* C12H8Br2O (Ccc2): r²SCAN+rVV10 elastic constant C11 13.1 GPa, elastic constant C12 5.6 GPa, elastic constant C13 8.8 GPa, elastic constant C22 23.8 GPa, elastic constant C23 6.4 GPa, elastic constant C33 15.9 GPa
* NaCdAs (Pnma): r²SCAN elastic constant C11 70.3 GPa, elastic constant C12 17.3 GPa, elastic constant C13 27.8 GPa, elastic constant C22 85.8 GPa, elastic constant C23 37.2 GPa, elastic constant C33 87.6 GPa
* double perovskite Eu2HoTaO6: r²SCAN elastic constant C44 77.6 GPa, elastic constant C55 68.9 GPa, elastic constant C66 91.2 GPa, elastic constant C15 -2.9 GPa, elastic constant C25 7.8 GPa, elastic constant C35 -9.4 GPa
* AgZnGaTe3 (Cm): r²SCAN+rVV10 elastic constant C11 86.1 GPa, elastic constant C12 29.1 GPa, elastic constant C13 36.2 GPa, elastic constant C22 77.3 GPa, elastic constant C23 38.3 GPa, elastic constant C33 78.4 GPa
* Ca2Zn15In2 (R-3m): r²SCAN elastic constant C11 134 GPa, elastic constant C12 45.8 GPa, elastic constant C13 41.1 GPa, elastic constant C33 154 GPa, elastic constant C44 46.8 GPa, elastic constant C14 -0.6 GPa
* Zr3NiPdAuZn3 (P-6): r²SCAN elastic constant C11 214 GPa, elastic constant C12 104 GPa, elastic constant C13 119 GPa, elastic constant C33 159 GPa, elastic constant C44 64.4 GPa
* C12H11IN2S (Cc): r²SCAN+rVV10 elastic constant C46 -2.8 GPa
* Ba2OS (Pmn21): r²SCAN+rVV10 elastic constant C11 96.7 GPa, elastic constant C12 40.9 GPa, elastic constant C13 29.9 GPa, elastic constant C22 99.9 GPa, elastic constant C23 34.5 GPa, elastic constant C33 77.0 GPa
* LiGdCl4 (I41/a): r²SCAN elastic constant C11 66.0 GPa, elastic constant C12 25.9 GPa, elastic constant C13 29.5 GPa, elastic constant C33 80.4 GPa, elastic constant C44 14.2 GPa, elastic constant C66 5.7 GPa
* CaNi4Ir2 (I4/mmm): r²SCAN elastic constant C11 265 GPa, elastic constant C12 141 GPa, elastic constant C13 119 GPa, elastic constant C33 386 GPa, elastic constant C44 73.7 GPa, elastic constant C66 106 GPa
* C2H2Cl2N2PbS2 (P212121): r²SCAN+rVV10 elastic constant C44 11.8 GPa, elastic constant C55 8.3 GPa, elastic constant C66 9.5 GPa
* ScGa2 (Cmmm): r²SCAN elastic constant C11 162 GPa, elastic constant C12 42.8 GPa, elastic constant C13 46.1 GPa, elastic constant C22 144 GPa, elastic constant C23 52.1 GPa, elastic constant C33 149 GPa